DFT results

Crystal, Symmetry, Functional, Result
InRhNiTi, "I-4m2, #119", r2SCAN meta-GGA, unsigned quadrupole coupling constant (QCC) of In 29.8 MHz; highest ν_NQR(In) 4.97 MHz
Al11RuLa, "C2/m, #12", r2SCAN meta-GGA, unsigned quadrupole coupling constant (QCC) of Ru 9.89 MHz; highest ν_NQR(Ru) 2.75 MHz
TaMnMg2N4, "P2/m, #10", r2SCAN meta-GGA, unsigned quadrupole coupling constant (QCC) of Ta 2036 MHz; highest ν_NQR(Ta) 436 MHz
Ba4PdIn, C2/c, r2SCAN meta-GGA, unsigned quadrupole coupling constant (QCC) of In 193 MHz; highest ν_NQR(In) 31.9 MHz
Pt4ScSr2Ge3, "P-4m2, #115", r2SCAN meta-GGA, unsigned quadrupole coupling constant (QCC) of Sc 12.3 MHz; highest ν_NQR(Sc) 2.64 MHz
ordered Rb1.5K0.5CuSb, "Pm, #6", r2SCAN+rVV10, unsigned quadrupole coupling constant (QCC) of Cu 44.5 MHz; highest ν_NQR(Cu) 22.3 MHz
CoBr2·2H2O, "C2/m, #12", r2SCAN+U+rVV10, unsigned quadrupole coupling constant (QCC) of O 9.98 MHz; highest ν_NQR(O) 2.84 MHz; EFG V_zz (H) 3.77 ×10²¹ V/m²; asymmetry parameter of the electric field gradient at H 0.14; unsigned quadrupole coupling constant (QCC) of H 0.260 MHz; highest ν_NQR(H) 0.205 MHz
VK4Br6, "R-3c, #167", r2SCAN+U+rVV10, unsigned quadrupole coupling constant (QCC) of Br 85.0 MHz; highest ν_NQR(Br) 42.9 MHz
CeCaO2Te, "I4mm, #107", r2SCAN meta-GGA, unsigned quadrupole coupling constant (QCC) of O 0.928 MHz; highest ν_NQR(O) 0.277 MHz; EFG V_zz (Te) -6.13 ×10²¹ V/m²; asymmetry parameter of the electric field gradient at Te 0.00
V2HfBa3O9, "C2, #5", r2SCAN+U, unsigned quadrupole coupling constant (QCC) of V 3.72 MHz; highest ν_NQR(V) 0.792 MHz
AlTi5Sb3, "P6_3/mcm, #193", r2SCAN meta-GGA, unsigned quadrupole coupling constant (QCC) of Sb 106 MHz; highest ν_NQR(Sb) 31.4 MHz
LaScTe3, Pnma, r2SCAN+rVV10, unsigned quadrupole coupling constant (QCC) of Sc 6.84 MHz; highest ν_NQR(Sc) 1.44 MHz
LaAuO2, P63/mmc, r2SCAN meta-GGA, unsigned quadrupole coupling constant (QCC) of O 5.85 MHz; highest ν_NQR(O) 1.75 MHz
MgScTiS4, Imma, r2SCAN meta-GGA, unsigned quadrupole coupling constant (QCC) of Sc 2.53 MHz; highest ν_NQR(Sc) 0.536 MHz; EFG V_zz (Ti) -6.07 ×10²¹ V/m²; asymmetry parameter of the electric field gradient at Ti 0.00; unsigned quadrupole coupling constant (QCC) of Ti 36.3 MHz; highest ν_NQR(Ti) 7.77 MHz
CoCaTeO5, "C2/c, #15", r2SCAN+U, unsigned quadrupole coupling constant (QCC) of Co 45.7 MHz; highest ν_NQR(Co) 9.60 MHz; EFG V_zz (Te) 17.8 ×10²¹ V/m²; asymmetry parameter of the electric field gradient at Te 0.46
CuRuGd, "Imma, #74", r2SCAN meta-GGA, unsigned quadrupole coupling constant (QCC) of Ru 50.6 MHz; highest ν_NQR(Ru) 15.2 MHz; EFG V_zz (Cu) -5.48 ×10²¹ V/m²; asymmetry parameter of the electric field gradient at Cu 0.10; unsigned quadrupole coupling constant (QCC) of Cu 29.1 MHz; highest ν_NQR(Cu) 14.6 MHz
C12H9BrN2O2S, P-1, r2SCAN+rVV10, unsigned quadrupole coupling constant (QCC) of Br 548 MHz; highest ν_NQR(Br) 274 MHz
EuNi2P4, Fddd, r2SCAN meta-GGA, unsigned quadrupole coupling constant (QCC) of Ni 7.40 MHz; highest ν_NQR(Ni) 3.81 MHz; EFG V_zz (P) 7.08 ×10²¹ V/m²; asymmetry parameter of the electric field gradient at P 0.88
Ti2CoIr2PdAl2, P-4m2, r2SCAN meta-GGA, unsigned quadrupole coupling constant (QCC) of Co 3.15 MHz; highest ν_NQR(Co) 0.674 MHz; EFG V_zz (Al) -0.09 ×10²¹ V/m²; asymmetry parameter of the electric field gradient at Al 0.25; unsigned quadrupole coupling constant (QCC) of Al 0.326 MHz; highest ν_NQR(Al) 0.097 MHz
ZrSr2F8, "I-42m, #121", r2SCAN meta-GGA, unsigned quadrupole coupling constant (QCC) of Zr 37.4 MHz; highest ν_NQR(Zr) 11.2 MHz
AlInTeO6, "P-31c, #163", r2SCAN meta-GGA, unsigned quadrupole coupling constant (QCC) of Al 1.96 MHz; highest ν_NQR(Al) 0.587 MHz; EFG V_zz (Te) 3.09 ×10²¹ V/m²; asymmetry parameter of the electric field gradient at Te 0.00; EFG V_zz (O) 10.6 ×10²¹ V/m²; asymmetry parameter of the electric field gradient at O 0.93
ScHf2Zr4Ti, P4/mmm, r2SCAN meta-GGA, unsigned quadrupole coupling constant (QCC) of Zr 9.48 MHz; highest ν_NQR(Zr) 2.69 MHz; EFG V_zz (Ti) 0.72 ×10²¹ V/m²; asymmetry parameter of the electric field gradient at Ti 0.00; unsigned quadrupole coupling constant (QCC) of Ti 4.33 MHz; highest ν_NQR(Ti) 0.928 MHz
MgKBO3, "P2_13, #198", r2SCAN meta-GGA, unsigned quadrupole coupling constant (QCC) of Mg 0.419 MHz; highest ν_NQR(Mg) 0.126 MHz; EFG V_zz (B) 2.56 ×10²¹ V/m²; asymmetry parameter of the electric field gradient at B 0.00; unsigned quadrupole coupling constant (QCC) of B 2.51 MHz; highest ν_NQR(B) 1.26 MHz
AlZnCo2, "P4/mmm, #123", r2SCAN meta-GGA, unsigned quadrupole coupling constant (QCC) of Zn 0.460 MHz; highest ν_NQR(Zn) 0.138 MHz; EFG V_zz (Al) -0.03 ×10²¹ V/m²
SrCa(SO4)2, P-3m1, r2SCAN meta-GGA, unsigned quadrupole coupling constant (QCC) of Ca 2.71 MHz; highest ν_NQR(Ca) 0.582 MHz; EFG V_zz (S) -1.44 ×10²¹ V/m²; asymmetry parameter of the electric field gradient at S 0.00; unsigned quadrupole coupling constant (QCC) of S 2.41 MHz; highest ν_NQR(S) 1.20 MHz
WCa2SrO6, "R-3, #148", r2SCAN meta-GGA, unsigned quadrupole coupling constant (QCC) of O 0.789 MHz; highest ν_NQR(O) 0.228 MHz
CaMg2In8, C2/m, r2SCAN meta-GGA, unsigned quadrupole coupling constant (QCC) of Mg 0.867 MHz; highest ν_NQR(Mg) 0.258 MHz
tokyoite (Ba2MnV2O9H), -, r2SCAN+U, unsigned quadrupole coupling constant (QCC) of H 0.192 MHz; highest ν_NQR(H) 0.146 MHz
Cu6Ba2As3, "P-62m, #189", r2SCAN meta-GGA, unsigned quadrupole coupling constant (QCC) of As 33.3 MHz; highest ν_NQR(As) 16.9 MHz
Pt3CoLa2As4, "P-4m2, #115", r2SCAN meta-GGA, unsigned quadrupole coupling constant (QCC) of Co 51.7 MHz; highest ν_NQR(Co) 11.1 MHz
NiLiCs2F6, "C2/m, #12", r2SCAN+U, unsigned quadrupole coupling constant (QCC) of Li 0.122 MHz; highest ν_NQR(Li) 0.064 MHz; EFG V_zz (Ni) 15.4 ×10²¹ V/m²; asymmetry parameter of the electric field gradient at Ni 0.16; unsigned quadrupole coupling constant (QCC) of Ni 60.3 MHz; highest ν_NQR(Ni) 30.3 MHz
ScTa2Fe9, R-3m, r2SCAN meta-GGA, unsigned quadrupole coupling constant (QCC) of Ta 517 MHz; highest ν_NQR(Ta) 111 MHz